Task: estimate the r²SCAN result for EuLa2O4I (P4/mmm).
Answer: lowest ω$_{opt}$(Γ) (< 0 if imaginary) 43.92 cm^-1

Q: What does GGA-PBEsol give for IrZr$_5$ (Cmmm, no. 65) (lattice fixed to that of Nb$_5$Ir)?
A: The lowest ω$_{opt}$(Γ) (< 0 if imaginary) is 126.8 cm^-1.

Task: estimate the HSE12s result for AuCdNi$_2$ (P4/mmm, no. 123).
Answer: lowest ω$_{opt}$(Γ) (< 0 if imaginary) 76.66 cm^-1

Q: What does PET-OMat-S (machine-learned potential) give for SnTe$_2$Ti$_6$ (P$\bar{6}$2m, no. 189)?
A: The lowest ω$_{opt}$(Γ) (< 0 if imaginary) is 74.57 cm^-1.

Task: estimate the CHGNet 0.3.0 (machine-learned potential) result for nickel orthovanadate (P$\bar{1}$, no. 2).
Answer: lowest ω$_{opt}$(Γ) (< 0 if imaginary) 41.52 cm^-1

Task: estimate the SevenNet-0 (machine-learned potential) result for TiTa2C3 (Immm).
Answer: lowest ω$_{opt}$(Γ) (< 0 if imaginary) 83.73 cm^-1

Q: What does HSE give for cubic perovskite calcium metastannate?
A: The lowest ω$_{opt}$(Γ) (< 0 if imaginary) is -129.5 cm^-1.

Task: estimate the GGA-PBEsol result for Cd4SSeTe2 (P3m1, No. 156).
Answer: lowest ω$_{opt}$(Γ) (< 0 if imaginary) 23.17 cm^-1, average lattice thermal conductivity at 300 K 3.248 W m⁻¹ K⁻¹, κ$_{lat}$ ⊥ c at 300 K 3.452 W m⁻¹ K⁻¹, κ$_L$ along the c axis at 300 K 2.841 W m⁻¹ K⁻¹ and mean κ$_{lat}$ of the monoisotopic crystal at T = 300 K 3.292 W m⁻¹ K⁻¹

Q: What does r²SCAN+rVV10 give for PbO (Pnma) (-1% biaxial strain in the (100) plane)?
A: The lowest ω$_{opt}$(Γ) (< 0 if imaginary) is 16.30 cm^-1.

Q: What does r²SCAN give for Ni$_2$Si$_2$Ta (I4/mmm, no. 139) (under an applied pressure of 10 GPa)?
A: The lowest ω$_{opt}$(Γ) (< 0 if imaginary) is 152.0 cm^-1.

Task: estimate the GAM result for Ag$_2$Cl$_3$K (Immm, no. 71).
Answer: lowest ω$_{opt}$(Γ) (< 0 if imaginary) -53.47 cm^-1, ε$_∞$ (isotropic average) 3.115 and long-wavelength index of refraction (isotropic average) 1.765

Task: estimate the SevenNet-l3i5 (machine-learned potential) result for WMo5 (Cmmm).
Answer: lowest ω$_{opt}$(Γ) (< 0 if imaginary) 80.23 cm^-1